DFT results

SrIrN (space group P42/mmc)
functional: phonons alone in r2SCAN, at 300 K
r2SCAN electron mean free path at room temperature: 35.8 nm

Ta2TcOs (space group Fm-3m)
functional: phonons alone in r2SCAN, at 300 K
r2SCAN electron mean free path at room temperature: 4.2 nm

ZrGa2 (space group Cmmm)
functional: phonons alone in r2SCAN, at 300 K
r2SCAN electron mean free path at room temperature: 9.6 nm

Ta2MoTc (space group Fm-3m)
functional: phonons alone in r2SCAN, at 300 K
r2SCAN electron mean free path at room temperature: 15.5 nm

La2AlSi3 (space group Imm2)
functional: phonons alone in r2SCAN, at 300 K
r2SCAN electron mean free path at room temperature: 10.0 nm

Zr6PdSb2 (space group P-62m)
functional: phonons alone in r2SCAN, at 300 K
r2SCAN electron mean free path at room temperature: 4.1 nm

MgCu2 Laves phase
functional: phonons alone in r2SCAN, at 300 K
r2SCAN electron mean free path at room temperature: 18.6 nm

Ti2SiH (space group I4/mcm)
functional: phonons alone in r2SCAN, at 300 K
r2SCAN electron mean free path at room temperature: 5.1 nm

LaThBe2Si2 (space group P-3m1)
functional: phonons alone in r2SCAN, at 300 K
r2SCAN electron mean free path at room temperature: 6.8 nm

Sc5N4S (space group R-3m)
functional: phonons alone in r2SCAN, at 300 K
r2SCAN electron mean free path at room temperature: 9.2 nm

rock-salt ThS
functional: phonons alone in r2SCAN, at 300 K
r2SCAN electron mean free path at room temperature: 9.8 nm

ScRu2Sn (space group Fm-3m)
functional: phonons alone in r2SCAN, at 300 K
r2SCAN electron mean free path at room temperature: 4.6 nm

HfRu3C (space group Pm-3m)
functional: phonons alone in r2SCAN, at 300 K
r2SCAN electron mean free path at room temperature: 17.6 nm

Li2MgPt4Zn (space group P4/mmm)
functional: phonons alone in r2SCAN, at 300 K
r2SCAN electron mean free path at room temperature: 32.4 nm

Ni3InN (space group Pm-3m)
functional: phonons alone in r2SCAN, at 300 K
r2SCAN electron mean free path at room temperature: 11.1 nm

Ra2RhH4 (space group I4/mmm)
functional: phonons alone in r2SCAN, at 300 K
r2SCAN electron mean free path at room temperature: 15.8 nm

Ni3Zn5 (space group Cmmm)
functional: phonons alone in r2SCAN, at 300 K
r2SCAN electron mean free path at room temperature: 12.2 nm

Lu2IrPd (space group Fm-3m)
functional: phonons alone in r2SCAN, at 300 K
r2SCAN electron mean free path at room temperature: 20.6 nm

B1 ThC
functional: phonons alone in r2SCAN, at 300 K
r2SCAN electron mean free path at room temperature: 4.9 nm

ZrTa2Tc2Os (space group P3m1)
functional: phonons alone in r2SCAN, at 300 K
r2SCAN electron mean free path at room temperature: 43.5 nm

RbIr4Si3 (space group P4/mmm)
functional: phonons alone in r2SCAN, at 300 K
r2SCAN electron mean free path at room temperature: 19.9 nm

SrAuGe (space group P-6m2)
functional: phonons alone in r2SCAN, at 300 K
r2SCAN electron mean free path at room temperature: 5.4 nm

BaRuP (space group P4/nmm)
functional: phonons alone in r2SCAN, at 300 K
r2SCAN electron mean free path at room temperature: 7.7 nm

ScCuP2 (space group P21/m)
functional: phonons alone in r2SCAN, at 300 K
r2SCAN electron mean free path at room temperature: 10.6 nm